Simulation summary

Formula & Symmetry & Functional & Remark & Result \\
\hline
Tl$_{2}$ZnSiTe$_{4}$ & I$\bar{4}$2m, No. 121 & r2SCAN+rVV10 & - & volume of the unit cell (Z = 2) 483.7 Å³ \\
Co8Ge & I4/mmm & r²SCAN & - & volume of the unit cell 200.7 Å³; number of formula units Z 2; volume per atom 11.15 Å³ \\
LaY$_{3}$Rh$_{3}$PtSbTe$_{3}$ & Amm2, No. 38 & r²SCAN & - & cell volume V (24 atoms) 574.1 Å³ \\
In$_{2}$TeS$_{4}$ & I4/m, No. 87 & PET-OMat-S (machine-learned potential) & - & unit cell volume 395.4 Å³; number of atoms in the cell 14 \\
Bi$_{8}$Te$_{3}$ & R$\bar{3}$m, No. 166 & mBEEF & - & volume of the unit cell (hexagonal axes, 33 atoms) 1139 Å³; volume per atom 34.50 Å³ \\
klockmannite copper(II) selenide & P6$_{3}$/mmc, No. 194 & PBEsol & - & cell volume 233.4 Å³; number of atoms in the cell 12; volume per atom 19.45 Å³ \\
Au$_{6}$Zn$_{2}$Cu & P$\bar{1}$, No. 2 & PBEsol & - & unit cell volume 140.8 Å³; number of formula units Z 1; volume per atom 15.65 Å³ \\
Ca$_{3}$RhIn$_{2}$ & C2/c, No. 15 & r²SCAN & - & cell volume V (Z = 4) 648.2 Å³ \\
Y$_{2}$HfRh$_{2}$ & P4/mbm, No. 127 & MACE-MPA-0 (machine-learned potential) & - & unit cell volume (Z = 2) 216.9 Å³ \\
CsLaCdTe$_{3}$ & Cmcm, No. 63 & PET-MAD-S 1.6+D3(BJ) (machine-learned potential) & - & unit cell volume (Z = 4) 938.0 Å³; volume per atom 39.08 Å³ \\
Fe6ZnGe & P4/mmm & PET-OMat-S (machine-learned potential) & - & volume of the conventional unit cell 97.06 Å³; number of atoms in the cell 8 \\
CdZn$_{3}$O$_{4}$ & Cm, No. 8 & PBE+D3(BJ) & - & unit-cell volume (32 atoms) 421.8 Å³ \\
yttrium scandate & P6$_{3}$/mmc, No. 194 & PBE & - & volume of the conventional unit cell (Z = 2) 137.3 Å³ \\
LiRhTe$_{2}$ & P$\bar{3}$m1, No. 164 & r²SCAN & - & unit cell volume 87.58 Å³; number of atoms in the cell 4 \\
vanadium ditelluride & P6$_{3}$mc, No. 186 & BEEF-vdW & doubtful & unit cell volume 165.2 Å³; number of formula units Z 2 \\
Fe$_{2}$VF$_{6}$ & P4$_{2}$/mnm, No. 136 & r2SCAN+rVV10 & - & volume of the conventional unit cell (Z = 2) 215.5 Å³; volume per atom 11.97 Å³ \\
Ta$_{2}$TiCo$_{9}$ & R3m, No. 160 & LDA & - & unit-cell volume (hexagonal axes) 397.1 Å³; number of atoms in the cell 36; volume per atom 11.03 Å³ \\
CuIn$_{3}$Si$_{2}$ & Cmcm, No. 63 & r²SCAN & - & unit cell volume (144 atoms) 3129 Å³ \\
Li2NiW2O8 & P-1 & MACE-MPA-0 (machine-learned potential) & - & unit-cell volume (Z = 1) 143.6 Å³ \\
Pd$_{5}$Cu$_{2}$ & C2/m, No. 12 & PET-OMat-S (machine-learned potential) & - & cell volume V (Z = 2) 201.8 Å³ \\
Mn$_{3}$FeB$_{4}$ & Pm, No. 6 & MACE-MPA-0 (machine-learned potential) & - & cell volume V (Z = 1) 63.11 Å³ \\
yttrium oxide & C2/m, No. 12 & LDA & - & volume of the conventional unit cell 129.0 Å³; number of atoms in the cell 10; volume per atom 12.90 Å³ \\
ZrSnPt2Se8 & P2/m & rev-vdW-DF2 & - & unit cell volume 281.2 Å³; number of formula units Z 1 \\
Ba$_{3}$PuZr$_{2}$O$_{9}$ & P$\bar{3}$m1, No. 164 & r2SCAN+U & - & volume of the unit cell 234.5 Å³; number of atoms in the cell 15 \\
nickel(II) sulfide & Cmc2$_{1}$, No. 36 & PBEsol & - & volume of the unit cell 122.2 Å³; number of atoms in the cell 8 \\
Zr3O & P-31m & r²SCAN & - & conventional cell volume (Z = 2) 144.6 Å³; volume per atom 18.08 Å³ \\
Na$_{2}$Cd$_{2}$F$_{7}$ & Cmmm, No. 65 & r²SCAN & - & unit cell volume (Z = 2) 313.7 Å³; volume per atom 14.26 Å³ \\
C6Cl4BrNO & P21 & r2SCAN+D3(BJ)-ATM & - & cell volume V 462.1 Å³; number of formula units Z 2 \\
Al$_{4}$BP$_{5}$ & R3m, No. 160 & GFN1-xTB (tight binding) & - & volume of the conventional unit cell (hexagonal axes) 588.7 Å³; number of atoms in the cell 30 \\
ZrSi$_{3}$C$_{4}$ & P3m1, No. 156 & PET-MAD-S 1.6 (machine-learned potential) & - & cell volume 188.7 Å³; number of atoms in the cell 16; volume per atom 11.80 Å³ \\
marrite (AgPbAsS$_{3}$) & - & HSE06 & - & unit-cell volume 578.7 Å³; number of atoms in the cell 24 \\
Li$_{2}$NbOsN$_{6}$ & R$\bar{3}$, No. 148 & PBEsol & - & cell volume V (hexagonal axes) 350.0 Å³; number of formula units Z 3 \\